orthorhombic Ag2CaSiSe4 (I222); HISS; unit-cell volume (16 atoms): 394.2 Å³
rhombohedral BiNaSeTe (R3m); PET-MAD-S 1.6 (machine-learned potential); cell volume V (hexagonal axes): 360.4 Å³; number of formula units Z: 3
tetragonal In2Sr3O5Se (P4/mmm); SevenNet-0 (machine-learned potential); unit cell volume (Z = 1): 199.0 Å³
Co5Pt4Ni4 (I4/m); DFT-r2SCAN; unit-cell volume (26 atoms): 319.8 Å³
BaSrYTaO6 (I-4); DFT-PBEsol; unit cell volume (20 atoms): 287.5 Å³; volume per atom: 14.38 Å³
triclinic WInO4 (P-1); DFT-r2SCAN; unit cell volume (12 atoms): 143.2 Å³; volume per atom: 11.93 Å³
rhombohedral Al5Mo (R-3c); EAM (force field) (remark: doubtful: it relaxed to a cell whose proportions differ from the given one's by over 8%); cell volume (hexagonal axes): 613.3 Å³; number of atoms in the cell: 36
TaWN2 (P3m1); DFT-PBE; unit-cell volume: 50.30 Å³; number of formula units Z: 1; volume per atom: 12.57 Å³
orthorhombic ordered W0.75Mo0.25Se1.5Te0.5 (Pmm2); PBE+D3(BJ); unit-cell volume (12 atoms): 252.0 Å³; volume per atom: 21.00 Å³
NiMo6Te8 (P1); DFT-r2SCAN; unit-cell volume (Z = 1): 370.7 Å³
tetragonal ordered BeSe0.5Te0.5 (I-42d); DFT-r2SCAN; unit cell volume (16 atoms): 316.8 Å³
trigonal Ca7Ba2 (P-31m); DFT-r2SCAN; cell volume V: 427.9 Å³; number of formula units Z: 1
SrCa5O6 (C2/m); HSE12+SOC; cell volume (24 atoms): 342.9 Å³
hexagonal GaAs (P6_3/mmc); DFT-PBE; unit cell volume (4 atoms): 79.20 Å³
CsLiBr2 (P4/nmm); DFT-r2SCAN; unit cell volume: 268.7 Å³; number of atoms in the cell: 8
trigonal ordered Hf0.5Zr0.5S2 (P-3m1); PBE+D3(BJ); unit cell volume (6 atoms): 130.0 Å³
trigonal CdP2O6 (P-31m); DFT (LDA); conventional cell volume (9 atoms): 85.29 Å³
rhombohedral Al2Cu5Ni (R-3m); DFT-PBEsol; volume of the conventional unit cell (hexagonal axes): 283.9 Å³; number of atoms in the cell: 24
rhombohedral Ga2SrH6 (R3m); r2SCAN+rVV10; unit cell volume (hexagonal axes, Z = 3): 397.3 Å³
cubic TaTl3Se4 (I-43m); DFT-PBE; cell volume V: 525.1 Å³; number of atoms in the cell: 16
triclinic Al5Zn2Ti (P-1); DFT-r2SCAN; volume of the unit cell (8 atoms): 126.8 Å³
orthorhombic TaCsO3 (Cmmm); DFT-r2SCAN; unit-cell volume (20 atoms): 297.1 Å³; volume per atom: 14.85 Å³
tetragonal SnPb4S3Se2 (I4mm); DFT-r2SCAN; cell volume: 550.5 Å³; number of formula units Z: 2
hexagonal Bi3Ni4Sb (P-6m2); DFT-PBEsol; volume of the unit cell: 147.0 Å³; number of formula units Z: 1; volume per atom: 18.37 Å³
monoclinic Ti3HfSi2Ge2 (Pm); DFT-PBE; unit cell volume: 129.3 Å³; number of formula units Z: 1
trigonal AuPtSb2 (P-3m1); DFT (LDA); cell volume V: 87.64 Å³; number of formula units Z: 1
KYS2 (R-3m); DFT-PBEsol; unit cell volume (hexagonal axes, Z = 3): 300.4 Å³; volume per atom: 25.04 Å³
Mo3WO12 (Pm); HISS; conventional cell volume: 220.3 Å³; number of atoms in the cell: 16; volume per atom: 13.77 Å³
orthorhombic La4P3Se (Cmmm); r2SCAN+rVV10; cell volume (Z = 2): 443.8 Å³
hexagonal LiCl (P6_3mc); MACE-MPA-0 (machine-learned potential); volume of the unit cell (4 atoms): 86.18 Å³
LiF (Fm-3m); DFT-r2SCAN; unit cell volume (8 atoms): 63.52 Å³
TiMoS5 (Pmn21); rev-vdW-DF2; unit cell volume: 262.5 Å³; number of formula units Z: 2